DFT results

[DFT-r2SCAN] tetragonal HfTiSi2O8 (space group #119): 298 K rms displacement ⟨u_c²⟩^(1/2) of hafnium atoms = 0.050 Å, r.m.s. amplitude of thermal vibration of Hf transverse to the c-axis at T = 298 K = 0.050 Å, 298 K rms displacement ⟨u_c²⟩^(1/2) of titanium atoms = 0.059 Å, r.m.s. amplitude of thermal vibration of Ti transverse to the c-axis at T = 298 K = 0.058 Å, 298 K rms displacement ⟨u_c²⟩^(1/2) of silicon atoms = 0.047 Å, r.m.s. amplitude of thermal vibration of Si transverse to the c-axis at T = 298 K = 0.056 Å
[DFT-r2SCAN] LaSbO4 (space group P21/c): √⟨u_a²⟩ of La at 298 K = 0.074 Å, rms displacement u_rms of La along [010] at T = 298 K = 0.096 Å, 298 K rms displacement ⟨u_c²⟩^(1/2) of lanthanum atoms = 0.075 Å, √⟨u_a²⟩ of Sb at 298 K = 0.075 Å, rms displacement u_rms of Sb along [010] at T = 298 K = 0.062 Å, 298 K rms displacement ⟨u_c²⟩^(1/2) of antimony atoms = 0.069 Å